{"compound": "AlIn₅N₆", "space_group": "P-4m2", "method": "GGA-PBEsol", "remark": "doubtful", "κ_ph ∥ c at 300 K [W m⁻¹ K⁻¹]": 43.39}
{"compound": "CuAlS₂ (copper aluminium disulphide)", "space_group": "P-4m2", "system": "at 9 GPa", "method": "r²SCAN", "remark": "doubtful: two programs disagree under PBEsol", "κ_ph ∥ c at 300 K [W m⁻¹ K⁻¹]": 10.34}
{"compound": "InAl3AsP3", "space_group": "R3m", "method": "GGA-PBEsol", "remark": "doubtful", "κ_ph ∥ c at 300 K [W m⁻¹ K⁻¹]": 14.37}